First-principles data

| crystal | space group | theory | result |
|---|---|---|---|
| galena (PbS) | Fm-3m | PET-MAD-S 1.6 (machine-learned potential) | conventional cell volume 214.3 Å³; number of formula units Z 4 |
| triclinic PbVO2H2F3 | P-1 | r2SCAN+U+rVV10 | conventional cell volume (18 atoms) 205.0 Å³ |
| Nb3Rh | Pm-3n | r2SCAN | conventional cell volume 136.4 Å³; number of formula units Z 2 |
| monoclinic Sn2FeMn3F12 | C2 | HSE06 | conventional cell volume 550.1 Å³; number of atoms in the cell 36 |